Calculated properties

Within r2SCAN+U, manganese orthotitanate (No. 95) (T/K = 600) is found to have a lattice thermal conductivity of 3.7 W/(m K), an isotopically pure lattice thermal conductivity of 3.7 W/(m K), a lattice thermal conductivity in 100 nm grains of 2.7 W/(m K), a lattice thermal diffusivity of 1.1 mm²/s, an isochoric heat capacity of 3.33 MJ/(m³ K) and a heat capacity weighted anharmonic linewidth percent of frequency of 7.0.